DFT results

r²SCAN shifted to the HSE06 gap run on MgS (R3m) finished: E_onset (direct absorption, α = 1/μm) = 4.56 eV, computed onset–gap separation (E_onset − E_gap) = 0.03 eV, E_onset (direct absorption, α = 10/μm) = 5.47 eV, absorption coefficient at 589 nm from direct transitions = 0.00 per μm, theoretical maximum power conversion efficiency of a 0.5 μm thick solar cell from direct absorption = 0.0 %
r²SCAN shifted to the HSE06 gap run on RbMgAlS3 (Cmcm) finished: E_onset (direct absorption, α = 1/μm) = 4.76 eV, computed onset–gap separation (E_onset − E_gap) = 0.70 eV, E_onset (direct absorption, α = 10/μm) = 5.53 eV, absorption coefficient at 589 nm from direct transitions = 0.00 per μm, theoretical maximum power conversion efficiency of a 0.5 μm thick solar cell from direct absorption = 0.0 %
r²SCAN shifted to the HSE06 gap run on KNa2CuF6 (P2_1/c) finished: E_onset (direct absorption, α = 1/μm) = 4.41 eV, computed onset–gap separation (E_onset − E_gap) = 0.23 eV, E_onset (direct absorption, α = 10/μm) = 4.48 eV, absorption coefficient at 589 nm from direct transitions = 0.00 per μm, theoretical maximum power conversion efficiency of a 0.5 μm thick solar cell from direct absorption = 0.0 %
r²SCAN+rVV10 shifted to the HSE06 gap run on ordered MgTe0.75S0.25 (Pmn2_1) finished: E_onset (direct absorption, α = 1/μm) = 3.44 eV, computed onset–gap separation (E_onset − E_gap) = 0.10 eV, E_onset (direct absorption, α = 10/μm) = 4.28 eV, absorption coefficient at 589 nm from direct transitions = 0.00 per μm, theoretical maximum power conversion efficiency of a 0.5 μm thick solar cell from direct absorption = 1.5 %
r²SCAN+U shifted to the HSE06 gap run on NaBaCrF6 (P312) finished: E_onset (direct absorption, α = 1/μm) = 6.09 eV, computed onset–gap separation (E_onset − E_gap) = 0.14 eV, E_onset (direct absorption, α = 10/μm) = 8.72 eV, absorption coefficient at 589 nm from direct transitions = 0.00 per μm, theoretical maximum power conversion efficiency of a 0.5 μm thick solar cell from direct absorption = 0.0 %
r²SCAN shifted to the HSE06 gap run on Pb8Y6OF32 (R-3) finished: E_onset (direct absorption, α = 1/μm) = 5.62 eV, computed onset–gap separation (E_onset − E_gap) = 0.00 eV, E_onset (direct absorption, α = 10/μm) = 5.64 eV, absorption coefficient at 589 nm from direct transitions = 0.00 per μm, theoretical maximum power conversion efficiency of a 0.5 μm thick solar cell from direct absorption = 0.0 %
r²SCAN shifted to the HSE06 gap run on AcSbO2Se (Cmcm) finished: E_onset (direct absorption, α = 1/μm) = 3.33 eV, computed onset–gap separation (E_onset − E_gap) = 0.23 eV, E_onset (direct absorption, α = 10/μm) = 3.91 eV, absorption coefficient at 589 nm from direct transitions = 0.00 per μm, theoretical maximum power conversion efficiency of a 0.5 μm thick solar cell from direct absorption = 2.0 %
r²SCAN+rVV10 shifted to the HSE06 gap run on NaPb2ICl4 (C2/m) finished: E_onset (direct absorption, α = 1/μm) = 3.70 eV, computed onset–gap separation (E_onset − E_gap) = 0.14 eV, E_onset (direct absorption, α = 10/μm) = 4.08 eV, absorption coefficient at 589 nm from direct transitions = 0.00 per μm, theoretical maximum power conversion efficiency of a 0.5 μm thick solar cell from direct absorption = 0.6 %
r²SCAN shifted to the HSE06 gap run on rhombohedral ScF3 (R-3c) finished: E_onset (direct absorption, α = 1/μm) = 9.30 eV, computed onset–gap separation (E_onset − E_gap) = 0.40 eV, E_onset (direct absorption, α = 10/μm) = 9.36 eV, absorption coefficient at 589 nm from direct transitions = 0.00 per μm, theoretical maximum power conversion efficiency of a 0.5 μm thick solar cell from direct absorption = 0.0 %
r²SCAN+U shifted to the HSE06 gap run on InCrF5 (Immm) finished: E_onset (direct absorption, α = 1/μm) = 4.52 eV, computed onset–gap separation (E_onset − E_gap) = 1.29 eV, E_onset (direct absorption, α = 10/μm) = 7.05 eV, absorption coefficient at 589 nm from direct transitions = 0.00 per μm, theoretical maximum power conversion efficiency of a 0.5 μm thick solar cell from direct absorption = 0.7 %
r²SCAN shifted to the HSE06 gap run on ordered Ga0.25Al0.75N (Pmn2_1) finished: E_onset (direct absorption, α = 1/μm) = 5.03 eV, computed onset–gap separation (E_onset − E_gap) = 0.07 eV, E_onset (direct absorption, α = 10/μm) = 5.81 eV, absorption coefficient at 589 nm from direct transitions = 0.00 per μm, theoretical maximum power conversion efficiency of a 0.5 μm thick solar cell from direct absorption = 0.0 %
r²SCAN shifted to the HSE06 gap run on ZnAl2(SeO3)4 (Pc) finished: E_onset (direct absorption, α = 1/μm) = 5.52 eV, computed onset–gap separation (E_onset − E_gap) = 0.08 eV, E_onset (direct absorption, α = 10/μm) = 5.98 eV, absorption coefficient at 589 nm from direct transitions = 0.00 per μm, theoretical maximum power conversion efficiency of a 0.5 μm thick solar cell from direct absorption = 0.0 %
r²SCAN+rVV10 shifted to the HSE06 gap run on Cs2TcCl2F4 (C2/m) finished: E_onset (direct absorption, α = 1/μm) = 3.93 eV, computed onset–gap separation (E_onset − E_gap) = 0.01 eV, E_onset (direct absorption, α = 10/μm) = 5.51 eV, absorption coefficient at 589 nm from direct transitions = 0.00 per μm, theoretical maximum power conversion efficiency of a 0.5 μm thick solar cell from direct absorption = 0.0 %
r²SCAN+rVV10 shifted to the HSE06 gap run on C9H5N3S (P-1) finished: E_onset (direct absorption, α = 1/μm) = 3.38 eV, computed onset–gap separation (E_onset − E_gap) = 0.15 eV, E_onset (direct absorption, α = 10/μm) = 3.47 eV, absorption coefficient at 589 nm from direct transitions = 0.00 per μm, theoretical maximum power conversion efficiency of a 0.5 μm thick solar cell from direct absorption = 1.8 %
r²SCAN shifted to the HSE06 gap run on FrRb2PdF5 (P4/mbm) finished: E_onset (direct absorption, α = 1/μm) = 4.74 eV, computed onset–gap separation (E_onset − E_gap) = 0.07 eV, E_onset (direct absorption, α = 10/μm) = 7.29 eV, absorption coefficient at 589 nm from direct transitions = 0.00 per μm, theoretical maximum power conversion efficiency of a 0.5 μm thick solar cell from direct absorption = 0.0 %
r²SCAN+rVV10 shifted to the HSE06 gap run on C3H11Br3InNSi (P2_1/c) finished: E_onset (direct absorption, α = 1/μm) = 4.75 eV, computed onset–gap separation (E_onset − E_gap) = 0.03 eV, E_onset (direct absorption, α = 10/μm) = 5.22 eV, absorption coefficient at 589 nm from direct transitions = 0.00 per μm, theoretical maximum power conversion efficiency of a 0.5 μm thick solar cell from direct absorption = 0.0 %
r²SCAN+rVV10 shifted to the HSE06 gap run on C3H8O6P2Zn (P21/c) finished: E_onset (direct absorption, α = 1/μm) = 7.18 eV, computed onset–gap separation (E_onset − E_gap) = 0.11 eV, E_onset (direct absorption, α = 10/μm) = 8.08 eV, absorption coefficient at 589 nm from direct transitions = 0.00 per μm, theoretical maximum power conversion efficiency of a 0.5 μm thick solar cell from direct absorption = 0.0 %
r²SCAN+U shifted to the HSE06 gap run on InCrWO6 (P-31c) finished: E_onset (direct absorption, α = 1/μm) = 3.29 eV, computed onset–gap separation (E_onset − E_gap) = 0.14 eV, E_onset (direct absorption, α = 10/μm) = 4.05 eV, absorption coefficient at 589 nm from direct transitions = 0.00 per μm, theoretical maximum power conversion efficiency of a 0.5 μm thick solar cell from direct absorption = 2.2 %
r²SCAN shifted to the HSE06 gap run on ordered In0.5Ga0.5AlO3 (C2/c) finished: E_onset (direct absorption, α = 1/μm) = 3.61 eV, computed onset–gap separation (E_onset − E_gap) = 0.07 eV, E_onset (direct absorption, α = 10/μm) = 5.27 eV, absorption coefficient at 589 nm from direct transitions = 0.00 per μm, theoretical maximum power conversion efficiency of a 0.5 μm thick solar cell from direct absorption = 0.8 %
r²SCAN shifted to the HSE06 gap run on Rb2ReF6 (P-3m1) finished: E_onset (direct absorption, α = 1/μm) = 4.21 eV, computed onset–gap separation (E_onset − E_gap) = 0.07 eV, E_onset (direct absorption, α = 10/μm) = 8.18 eV, absorption coefficient at 589 nm from direct transitions = 0.00 per μm, theoretical maximum power conversion efficiency of a 0.5 μm thick solar cell from direct absorption = 0.0 %
r²SCAN shifted to the HSE06 gap run on BaVF7 (P2_1/m) finished: E_onset (direct absorption, α = 1/μm) = 4.42 eV, computed onset–gap separation (E_onset − E_gap) = 0.12 eV, E_onset (direct absorption, α = 10/μm) = 5.10 eV, absorption coefficient at 589 nm from direct transitions = 0.00 per μm, theoretical maximum power conversion efficiency of a 0.5 μm thick solar cell from direct absorption = 0.0 %
r²SCAN+rVV10 shifted to the HSE06 gap run on GaTeF (Pnnm) finished: E_onset (direct absorption, α = 1/μm) = 3.11 eV, computed onset–gap separation (E_onset − E_gap) = 0.17 eV, E_onset (direct absorption, α = 10/μm) = 3.66 eV, absorption coefficient at 589 nm from direct transitions = 0.00 per μm, theoretical maximum power conversion efficiency of a 0.5 μm thick solar cell from direct absorption = 3.2 %
r²SCAN shifted to the HSE06 gap run on PmPdSbO6 (P-31c) (remark: 4f levels left out) finished: E_onset (direct absorption, α = 1/μm) = 3.68 eV, computed onset–gap separation (E_onset − E_gap) = 0.08 eV, E_onset (direct absorption, α = 10/μm) = 3.86 eV, absorption coefficient at 589 nm from direct transitions = 0.00 per μm, theoretical maximum power conversion efficiency of a 0.5 μm thick solar cell from direct absorption = 0.7 %
r²SCAN+U shifted to the HSE06 gap run on rhabdophane-type CePO4 finished: E_onset (direct absorption, α = 1/μm) = 6.63 eV, computed onset–gap separation (E_onset − E_gap) = 1.92 eV, E_onset (direct absorption, α = 10/μm) = 8.25 eV, absorption coefficient at 589 nm from direct transitions = 0.00 per μm, theoretical maximum power conversion efficiency of a 0.5 μm thick solar cell from direct absorption = 0.0 %
r²SCAN shifted to the HSE06 gap run on CsRbCd2F6 (P4/mmm) finished: E_onset (direct absorption, α = 1/μm) = 6.90 eV, computed onset–gap separation (E_onset − E_gap) = 1.57 eV, E_onset (direct absorption, α = 10/μm) = 7.41 eV, absorption coefficient at 589 nm from direct transitions = 0.00 per μm, theoretical maximum power conversion efficiency of a 0.5 μm thick solar cell from direct absorption = 0.0 %
r²SCAN+U+rVV10 shifted to the HSE06 gap run on C5H6MnN2O6 (P2_1/c) finished: E_onset (direct absorption, α = 1/μm) = 4.05 eV, computed onset–gap separation (E_onset − E_gap) = 0.03 eV, E_onset (direct absorption, α = 10/μm) = 5.19 eV, absorption coefficient at 589 nm from direct transitions = 0.00 per μm, theoretical maximum power conversion efficiency of a 0.5 μm thick solar cell from direct absorption = 0.0 %
r²SCAN shifted to the HSE06 gap run on CsKNpO4 (I4mm) finished: E_onset (direct absorption, α = 1/μm) = 4.32 eV, computed onset–gap separation (E_onset − E_gap) = 0.86 eV, E_onset (direct absorption, α = 10/μm) = 4.39 eV, absorption coefficient at 589 nm from direct transitions = 0.00 per μm, theoretical maximum power conversion efficiency of a 0.5 μm thick solar cell from direct absorption = 0.0 %
r²SCAN shifted to the HSE06 gap run on Y2Mo4O15 (P2_1/c) finished: E_onset (direct absorption, α = 1/μm) = 4.90 eV, computed onset–gap separation (E_onset − E_gap) = 0.09 eV, E_onset (direct absorption, α = 10/μm) = 5.01 eV, absorption coefficient at 589 nm from direct transitions = 0.00 per μm, theoretical maximum power conversion efficiency of a 0.5 μm thick solar cell from direct absorption = 0.0 %
r²SCAN shifted to the HSE06 gap run on GaPO2S2 (P1) finished: E_onset (direct absorption, α = 1/μm) = 4.74 eV, computed onset–gap separation (E_onset − E_gap) = 0.42 eV, E_onset (direct absorption, α = 10/μm) = 4.99 eV, absorption coefficient at 589 nm from direct transitions = 0.00 per μm, theoretical maximum power conversion efficiency of a 0.5 μm thick solar cell from direct absorption = 0.0 %
r²SCAN+rVV10 shifted to the HSE06 gap run on Fr4ZrSe4 (I-42m) finished: E_onset (direct absorption, α = 1/μm) = 3.36 eV, computed onset–gap separation (E_onset − E_gap) = 0.12 eV, E_onset (direct absorption, α = 10/μm) = 3.74 eV, absorption coefficient at 589 nm from direct transitions = 0.00 per μm, theoretical maximum power conversion efficiency of a 0.5 μm thick solar cell from direct absorption = 1.9 %
r²SCAN shifted to the HSE06 gap run on RbNp(PO4)2 (C2/m) finished: E_onset (direct absorption, α = 1/μm) = 3.23 eV, computed onset–gap separation (E_onset − E_gap) = 0.21 eV, E_onset (direct absorption, α = 10/μm) = 4.12 eV, absorption coefficient at 589 nm from direct transitions = 0.00 per μm, theoretical maximum power conversion efficiency of a 0.5 μm thick solar cell from direct absorption = 2.5 %
r²SCAN shifted to the HSE06 gap + SOC run on KBiMo2O8 (P-3m1) finished: E_onset (direct absorption, α = 1/μm) = 4.08 eV, computed onset–gap separation (E_onset − E_gap) = 0.00 eV, E_onset (direct absorption, α = 10/μm) = 4.15 eV, absorption coefficient at 589 nm from direct transitions = 0.00 per μm, theoretical maximum power conversion efficiency of a 0.5 μm thick solar cell from direct absorption = 0.0 %